{"formula": "NiAs-type MgTe", "sg": "P6₃/mmc", "xc": "r2SCAN", "remark": "without LO-TO splitting", "maximum zone-center phonon frequency (no LO-TO splitting) [cm^-1]": 308}
{"formula": "PdGeS₄", "sg": "P2/m", "case": "on the lattice of PdGeSe4", "xc": "r²SCAN+rVV10", "remark": "without LO-TO splitting", "maximum zone-center phonon frequency (no LO-TO splitting) [cm^-1]": 334}
{"formula": "sodium palladium oxide Na₂PdO₃", "sg": "C2/m", "xc": "PBEsol", "remark": "without LO-TO splitting", "maximum zone-center phonon frequency (no LO-TO splitting) [cm^-1]": 544}
{"formula": "Dy₂NiMnO₆ double perovskite", "xc": "r²SCAN+U", "remark": "without LO-TO splitting", "maximum zone-center phonon frequency (no LO-TO splitting) [cm^-1]": 650}
{"formula": "Bi25FeO40", "sg": "P23", "xc": "r²SCAN+U", "remark": "has imaginary modes; without LO-TO splitting", "maximum zone-center phonon frequency (no LO-TO splitting) [cm^-1]": 651}
{"formula": "ZnHgS2", "sg": "Pmn21", "case": "+1.5% biaxial strain in the (001) plane, other dimensions held", "xc": "Stillinger-Weber (force field)", "remark": "without LO-TO splitting", "maximum zone-center phonon frequency (no LO-TO splitting) [cm^-1]": 516}
{"formula": "C₄H₁₄Li₂O₁₂P₄", "sg": "C2/c", "xc": "r²SCAN+rVV10", "remark": "has imaginary modes; without LO-TO splitting", "maximum zone-center phonon frequency (no LO-TO splitting) [cm^-1]": 3364}
{"formula": "Ba-Zn-Bi compound BaZn₂Bi₂", "sg": "P3̄m1", "xc": "vdW-DF-C09", "remark": "without LO-TO splitting", "maximum zone-center phonon frequency (no LO-TO splitting) [cm^-1]": 140}
{"formula": "strontium silver iridium oxide Sr₂AgIrO₆", "sg": "P1̄", "xc": "r2SCAN", "remark": "has imaginary modes; without LO-TO splitting", "maximum zone-center phonon frequency (no LO-TO splitting) [cm^-1]": 676}
{"formula": "InSbS4", "sg": "P2/m", "case": "-1.5% uniaxial strain along [010]", "xc": "HSE06+D3", "remark": "without LO-TO splitting", "maximum zone-center phonon frequency (no LO-TO splitting) [cm^-1]": 364}
{"formula": "Sr2MgZrS5", "sg": "Cmc21", "xc": "r2SCAN", "remark": "without LO-TO splitting", "maximum zone-center phonon frequency (no LO-TO splitting) [cm^-1]": 431}
{"formula": "calcium copper phosphide CaCu₄P₂", "sg": "Cmmm", "xc": "PET-MAD-S 1.6 (machine-learned potential)", "remark": "without LO-TO splitting", "maximum zone-center phonon frequency (no LO-TO splitting) [cm^-1]": 327}